Crystal  Symmetry  Functional  Result
Y3Ag4Zn2  C2/m, monoclinic  r2SCAN meta-GGA  mean Bader charge (Y) 1.65 e; mean Bader charge (Ag) -1.02 e; mean Bader charge (Zn) -0.44 e
AgCu(SO4)2  R-3, rhombohedral  r²SCAN+U  mean Bader charge (Ag) 0.85 e; mean Bader charge (Cu) 1.55 e; mean Bader charge (S) 4.07 e; mean Bader charge (O) -1.32 e
Y4IrTeSe2  P2/m, monoclinic  r²SCAN+rVV10  mean Bader charge (Y) 1.74 e; mean Bader charge (Ir) -2.51 e; mean Bader charge (Te) -1.44 e; mean Bader charge (Se) -1.50 e
LaNiAs2  Cmcm  r2SCAN meta-GGA  mean Bader charge (La) 1.60 e; mean Bader charge (Ni) -0.10 e; mean Bader charge (As) -0.75 e
K5NbO5  C2/c, monoclinic  r2SCAN meta-GGA  mean Bader charge (K) 0.82 e; mean Bader charge (Nb) 2.70 e; mean Bader charge (O) -1.36 e
ZnCrTiS4  Imma  r2SCAN meta-GGA  mean Bader charge (Zn) 0.97 e; mean Bader charge (Cr) 1.42 e; mean Bader charge (Ti) 1.74 e; mean Bader charge (S) -1.03 e
Sc4ZnSnO  Cmcm, orthorhombic  r2SCAN meta-GGA  mean Bader charge (Sc) 1.46 e; mean Bader charge (Zn) -2.14 e; mean Bader charge (Sn) -2.18 e; mean Bader charge (O) -1.54 e
Ba5AlI5  C2/m, monoclinic  r²SCAN+rVV10  mean Bader charge (Ba) 1.27 e; mean Bader charge (Al) -2.12 e; mean Bader charge (I) -0.85 e
L12 PdAu3  Pm-3m  r2SCAN meta-GGA  mean Bader charge (Pd) 0.08 e; mean Bader charge (Au) -0.03 e
Zr4V2In3C3  C2/c, monoclinic  r2SCAN meta-GGA  mean Bader charge (Zr) 1.58 e; mean Bader charge (V) 1.15 e; mean Bader charge (In) -0.80 e; mean Bader charge (C) -2.08 e
Sr4MnN4  P-1, triclinic  r2SCAN meta-GGA  mean Bader charge (Sr) 1.33 e; mean Bader charge (Mn) 1.53 e; mean Bader charge (N) -1.65 e
Ag5CuS3  C2/m, monoclinic  r2SCAN meta-GGA  mean Bader charge (Ag) 0.35 e; mean Bader charge (Cu) 0.50 e; mean Bader charge (S) -0.76 e